Calculated properties

Crystal & Symmetry & Method & Result \\
\hline
Ba4Pt9Au3 & R-3m & DFT (r2SCAN) & conventional cell volume (hexagonal axes) 1211 Å³; number of formula units Z 3 \\
SiGe & Pmma, orthorhombic & DFT-PBE & unit cell volume 87.77 Å³; number of formula units Z 2 \\
Cd3Pt6CoNi2 & C2/m, monoclinic & MACE-MPA-0 (machine-learned potential) & conventional cell volume (Z = 2) 373.1 Å³ \\
Bi2Sb2SeSTe4 & Cm, monoclinic & DFT (r2SCAN) & unit cell volume 667.6 Å³; number of atoms in the cell 20 \\
SrLaCu2As2 & P-3m1 & DFT (r2SCAN) & unit-cell volume 131.4 Å³; number of atoms in the cell 6; volume per atom 21.90 Å³ \\
Sr2ZrHfO6 & C2/m, monoclinic & SevenNet-0 (machine-learned potential) & cell volume 283.0 Å³; number of formula units Z 2 \\
CdHgTe2 & P3m1, trigonal & Stillinger-Weber (force field) & unit-cell volume 135.4 Å³; number of formula units Z 1 \\
RbCd2BO3Cl2 & R32, rhombohedral & hybrid DFT (HSE06) & volume of the unit cell (hexagonal axes, Z = 3) 701.4 Å³ \\
Hf3NbN4 & R-3m, rhombohedral & PET-OMat-S (machine-learned potential) & unit cell volume (hexagonal axes, Z = 3) 275.9 Å³; volume per atom 11.50 Å³ \\
Gd3Pt2In3 & P-62m, hexagonal & DFT (r2SCAN) & unit-cell volume 190.6 Å³; number of atoms in the cell 8; volume per atom 23.83 Å³ \\
WSbO5 & Pnma, orthorhombic & PET-MAD-S 1.6 (machine-learned potential) & conventional cell volume 464.1 Å³; number of formula units Z 4; volume per atom 16.58 Å³ \\
RbLiSnCl6 & P312, trigonal & DFT (r2SCAN) & volume of the unit cell 271.1 Å³; number of formula units Z 1; volume per atom 30.13 Å³ \\
VCoP & Pnma, orthorhombic & DFT-PBEsol & unit cell volume (Z = 4) 132.7 Å³ \\
TiTaZn4 & P4/mmm & OFR2 & volume of the conventional unit cell (6 atoms) 88.13 Å³; volume per atom 14.69 Å³ \\
TaNb4Ru5 & P2/m, monoclinic & DFT-PBEsol & unit cell volume 154.7 Å³; number of formula units Z 1; volume per atom 15.47 Å³ \\
CoNi4Al5 & P3m1, trigonal & SevenNet-0 (machine-learned potential) & volume of the conventional unit cell (Z = 1) 131.1 Å³; volume per atom 13.11 Å³ \\
Ga2TeSe & R3m, rhombohedral & PBE+D3(BJ) & unit cell volume (hexagonal axes) 326.0 Å³; number of formula units Z 3 \\
HfSi4C3Ge2 & R3m & rev-vdW-DF2 & conventional cell volume (hexagonal axes, Z = 3) 427.0 Å³ \\
ScIn2AlN4 & C2, monoclinic & PET-OMat-S (machine-learned potential) & unit cell volume 371.5 Å³; number of formula units Z 4 \\
alpha-copper(I) azide & - & BLYP & cell volume (Z = 8) 1937 Å³ \\
Sr2PdLiN & P4/mmm & DFT (LDA) & unit cell volume (Z = 1) 99.57 Å³ \\
Cd2STe & P4/mmm, tetragonal & CHGNet 0.3.0 (machine-learned potential) & unit cell volume 102.0 Å³; number of formula units Z 1; volume per atom 25.49 Å³ \\
Sr2La8ZrSi5O26 & P1 & DFT (r2SCAN) & unit cell volume 608.2 Å³; number of atoms in the cell 42 \\
CsLuCdTe3 & Cmcm, orthorhombic & r2SCAN+rVV10 & volume of the conventional unit cell 866.4 Å³; number of atoms in the cell 24; volume per atom 36.10 Å³ \\